Computed values

crystal, space group, method, result
monoclinic chromium trichloride, -, GGA-PBEsol, unit cell volume 377.0 Å³; number of atoms in the cell 16
In6PAs4Sb, "R3, rhombohedral", MACE-MPA-0 (machine-learned potential), volume of the unit cell (hexagonal axes) 1081 Å³; number of atoms in the cell 36
Li12Na2KCsSi4O16, "I4/m, tetragonal", r²SCAN, unit cell volume 769.0 Å³; number of formula units Z 2
InBa2Te4, "P2_1/m, monoclinic", GGA-PBEsol, cell volume (14 atoms) 513.6 Å³
HgPt4Ac, "F-43m, cubic", revTPSS, volume of the unit cell 457.0 Å³; number of atoms in the cell 24
MoBO3, R-3c, HSE, "unit cell volume (hexagonal axes, 30 atoms) 298.8 Å³"
Ta2V3Mn, R-3m, r2SCAN+rVV10, cell volume (hexagonal axes) 257.5 Å³; number of formula units Z 3
WNi6In, P-3m1, r²SCAN, cell volume 192.8 Å³; number of atoms in the cell 16
Sc2Sr2BaO6, "I4/mmm, tetragonal", HSE, volume of the unit cell (Z = 2) 345.8 Å³; volume per atom 15.72 Å³
Na2Ti2As2O, I4/mmm, RPBE, unit cell volume (Z = 2) 264.5 Å³; volume per atom 18.89 Å³
Fe9Hf2Sc, "R-3m, rhombohedral", r²SCAN, unit cell volume (hexagonal axes) 506.2 Å³; number of atoms in the cell 36
RhMnN, "P4/mmm, tetragonal", r²SCAN, volume of the conventional unit cell (3 atoms) 33.09 Å³; volume per atom 11.03 Å³
ZnLiCsTe2, "I-4m2, tetragonal", WC, unit cell volume (10 atoms) 301.8 Å³
PdPtCuTa, "I-4m2, tetragonal", LDA, unit-cell volume 113.8 Å³; number of atoms in the cell 8
HfGeSi2O8, I-4m2, MACE-MPA-0 (machine-learned potential), volume of the unit cell 246.1 Å³; number of formula units Z 2
RuTa3, "P4/mmm, tetragonal", r²SCAN, unit cell volume 67.20 Å³; number of atoms in the cell 4